Calculations on cubic PmMgIn2 (space group No. 225) with r2SCAN+rVV10 yield a formation energy of -0.4 eV/atom.